r²SCAN + spin-orbit coupling gives PbC<sub>2</sub>O<sub>4</sub> [P-1] a r2SCAN gap with the coupling of 3.07 eV. optB86b-vdW predicts that TaNbCo4B4 [Cmmm] has a volume of 9.6 Å³ per atom. DFT (PBEsol) gives Bi<sub>2</sub>Sn<sub>2</sub>O<sub>7</sub> [C2/m] a hole mass (harmonic mean over directions) of 1.502 m_e. r²SCAN+D3(BJ) predicts that TiPt3S4Se4 [P3m1] (at 1 GPa) has a density of states within about 0.4 eV of the Fermi level of 0.242 states/eV per atom. DFT (r2SCAN) predicts that MnGaSi [I4/mmm] has a shear modulus of 89 GPa and a Young's modulus of 223 GPa. r²SCAN+rVV10 gives Rb<sub>2</sub>Ag<sub>2</sub>PdCl<sub>6</sub> [C2/m] an energy above hull of 30 meV/atom, a cohesive energy of 3.12 eV/atom and a density of 4.06 g/cm³. HSE06+D3 predicts that Zr<sub>3</sub>SeS<sub>5</sub> [R3] (-1% isotropic strain within the (0001) plane) has a calculated band gap of 1.56 eV. r²SCAN+rVV10 predicts that amorphous 78.8HfO<sub>2</sub>–21.2Nb<sub>2</sub>O<sub>5</sub> (mol%) (remark: a learned potential made the glass; this method failed its lab check; its conductivities tend to be low) has a Allen-Feldman thermal conductivity (100 K) of 0.401 W/(m K), a Allen-Feldman thermal conductivity (150 K) of 0.560 W/(m K), a Allen-Feldman thermal conductivity (200 K) of 0.683 W/(m K), a Allen-Feldman thermal conductivity (250 K) of 0.773 W/(m K), a Allen-Feldman thermal conductivity (400 K) of 0.924 W/(m K) and a Allen-Feldman thermal conductivity (500 K) of 0.972 W/(m K). a dielectric-dependent hybrid + spin-orbit coupling predicts that a β-In<sub>0.25</sub>Ga<sub>1.75</sub>O<sub>3</sub>/β-Ga<sub>2</sub>O<sub>3</sub> heterostructure grown on β-AlIn<sub>0.5</sub>Ga<sub>0.5</sub>O<sub>3</sub>(010) has an electron barrier from the first layer into the second of 0.197 eV, a calculated first layer's gap of 4.784 eV and a calculated second layer's gap of 4.935 eV. r²SCAN+rVV10 predicts that AgCuReCl<sub>6</sub> [R-3] has a volume of 21.9 Å³ per atom. hybrid DFT (HSE06) predicts that LiPb<sub>2</sub>InO<sub>6</sub> [R3] has a calculated band gap of 1.63 eV. DFT (r2SCAN) gives Y<sub>3</sub>ZnN [Pm-3m] a states at the Fermi level of 0.47 per eV per atom.